DFT results

C6H12N4OS (P-1) | r2SCAN+rVV10 | stiffness coefficient c44 8.0 GPa | stiffness coefficient c55 15.2 GPa | stiffness coefficient c66 11.5 GPa | stiffness coefficient c14 6.2 GPa | stiffness coefficient c15 -8.4 GPa | stiffness coefficient c16 -8.0 GPa
Ag5SbS6 (C2/m) | DFT (r2SCAN) | shortest Ag–S bond length 2.54 Å | shortest Sb–S bond length 2.54 Å
monoclinic YAu6In (C2/m, no. 12) | DFT (r2SCAN) | imaginary part of the interband dielectric function at 0.5 eV 71 | imaginary part of the interband dielectric function at 0.75 eV 58 | imaginary part of the interband dielectric function at 1 eV 53 | imaginary part of the interband dielectric function at 1.25 eV 45 | imaginary part of the interband dielectric function at 1.5 eV 36 | imaginary part of the interband dielectric function at 2 eV 16
tetragonal In2SnGeBr6 (P4mm, no. 99) | r2SCAN+rVV10 shifted to the HSE06 gap | calculated onset energy in excess of the band gap Eg 0.04 eV | photon energy hν at the 10 per micron onset of direct absorption 2.04 eV | direct absorption coefficient at 589 nm 11 per μm | ideal solar cell efficiency η (thickness L = 0.5 μm, direct absorption) 29.6 %
trigonal TaW3Se7Te (P3m1, no. 156) | rev-vdW-DF2 | enthalpy of formation -0.5 eV per atom
interface of In0.1875Al0.8125As with Al0.0625Ga0.9375Sb on In0.625Al0.375As(001) | HSE06 with spin–orbit coupling | CBO (Al0.0625Ga0.9375Sb − In0.1875Al0.8125As) 0.149 eV | VBO (In0.1875Al0.8125As − Al0.0625Ga0.9375Sb) -1.12 eV | calculated band gap of In0.1875Al0.8125As 1.68 eV | calculated band gap of Al0.0625Ga0.9375Sb 0.708 eV
rhombohedral TlSbF6 (R-3, no. 148) | HSE06+BSE | binding energy of the lowest zero-momentum exciton 2.722 eV | lowest optically allowed excitonic transition energy 4.080 eV | BSE refractive index at 589 nm 1.720
rhombohedral Ti2InN (R-3m, no. 166) | hybrid DFT (HSE06) | B0 159 GPa
V2Al (Cmcm) | HISS | lowest q = 0 optical phonon frequency ν_opt (minus sign if imaginary) -172.4 cm^-1
SrTiO3 (P4mm), on the lattice of BaTiO3 | GW (G0W0@PBEsol) | calculated smallest valence-to-conduction band gap at the same k-point 4.174 eV; vs experimental value: unstrained SrTiO3 (cubic perovskite): smallest direct gap = 3.75 eV (Γ-Γ)
CaF2(111) covered by TiAl(101) | r2SCAN+rVV10 | film–substrate separation 1.99 Å
orthorhombic SrPd6Cu6 (Immm, no. 71) | DFT (r2SCAN) | mean Bader basin volume V_Bader of Sr 15.9 Å³ | mean Bader basin volume V_Bader of Pd 17.0 Å³ | mean Bader basin volume V_Bader of Cu 12.0 Å³